First-principles data

Calculations on K29Li3Si32 (R-3) with r2SCAN+rVV10 yield a net magnetic moment of 0.00 μB per formula unit.
Calculations on TiPt<sub>5</sub>Sb (P4/mmm) with DFT (r2SCAN) yield a net magnetic moment of 0.00 μB per formula unit.
With DFT (r2SCAN), we obtain for NbPO<sub>5</sub> (Ima2) a net moment per formula unit of 0.00 μB.
Calculations on Ni<sub>4</sub>In (Imma) with DFT (PBEsol) (remark: another spin order may be lower) yield a net magnetic moment of 0.86 μB per formula unit.
Calculations on LiH<sub>2</sub>F<sub>3</sub> (P3<sub>1</sub>21) with DFT (PBE) yield a magnetic moment of 0.00 μB per formula unit.
Calculations on Pt<sub>2</sub>VMo<sub>2</sub>Se<sub>10</sub> (P-3m1) with r2SCAN+rVV10 (remark: another spin order may be lower) yield a total spin moment of 1.17 μB/formula unit.
Calculations on SrY<sub>7</sub>Mo<sub>8</sub>F<sub>48</sub> (R-3) with DFT (r2SCAN) (remark: the magnetic order is undecided) yield a net magnetic moment of 0.34 μB/formula unit.
Calculations on LaIrZnSnGe (P4/nmm) with DFT (r2SCAN) yield a net magnetic moment of 0.00 μB per formula unit.
With DFT (r2SCAN), we obtain for La<sub>2</sub>MgNiO<sub>6</sub> (R-3) a magnetic moment of 0.00 μB per formula unit.
With r2SCAN+rVV10, we obtain for SrPbRu<sub>2</sub>O<sub>6</sub> (Imm2) (remark: another spin order may be lower) a total spin moment of 4.00 μB/formula unit.
Calculations on ScMnCuPt (F-43m) with DFT (r2SCAN) (remark: another spin order may be lower) yield a magnetic moment per formula unit of 4.34 μB.
With DFT (r2SCAN), we obtain for HfWO<sub>4</sub> (P-42<sub>1</sub>m) a net magnetic moment of 0.00 μB/formula unit.
With DFT (r2SCAN), we obtain for InGaTi5Sb7 (R3m) (remark: another spin order may be lower) a magnetic moment of 2.63 μB/formula unit.
Calculations on LaIrO<sub>3</sub> (Pnma) with DFT (r2SCAN) yield a magnetic moment of 0.00 μB per formula unit.
Calculations on NiGaO3 (P63/mmc) with DFT (PBEsol) (remark: another spin order may be lower) yield a total spin moment per formula unit of 1.0 μB.
Calculations on KThAu<sub>2</sub>Ge<sub>2</sub> (P-3m1) with DFT (PBEsol) yield a total magnetic moment of 0.00 μB/formula unit.